Computed values

Formula, Space group, Functional, "Cell volume V (hexagonal axes, 24 atoms) [Å³]"
Al4AsSb3, R3m, PET-OMat-S+D3(BJ) (machine-learned potential), 659.9